RPBE gives the YScSeS(01-12) surface (space group R3m, No. 160) a RPBE molecular adsorption energy of N2 of -1.37 eV.